We ran r2SCAN on the (10-10) surface of Ag3O in P-31m (ending in O over 2 Ag) and found that its work function φ is 5.0 eV.